{"compound": "SrFe2ZrO6 (strontium iron zirconium oxide)", "space_group": "P4/mmm", "method": "GGA-PBEsol", "remark": "another spin order may be lower", "net moment [μB/formula unit]": 5.34}
{"compound": "(NO2)8Ag(PF6)7F6", "space_group": "Cmmm", "method": "HSE06+D3", "net moment [μB/formula unit]": 0.00}
{"compound": "Zn2GaTe3I", "space_group": "Cm", "method": "r²SCAN", "net moment [μB/formula unit]": 0.00}
{"compound": "orthorhombic cobalt ditelluride", "space_group": "Pnnm", "method": "r²SCAN+rVV10", "net moment [μB/formula unit]": 1.00}
{"compound": "GdAgOS", "space_group": "P4/nmm", "method": "optB86b-vdW+U", "remark": "another spin order may be lower", "net moment [μB/formula unit]": 7.0}
{"compound": "Ta-Co-Ir compound TaCo4Ir", "space_group": "F-43m", "method": "r²SCAN", "net moment [μB/formula unit]": 7.49}
{"compound": "CrTeI", "space_group": "Pmmn", "method": "r²SCAN+rVV10", "net moment [μB/formula unit]": 3.02}
{"compound": "dithallium tritelluride", "space_group": "Cmcm", "method": "r²SCAN", "net moment [μB/formula unit]": 0.00}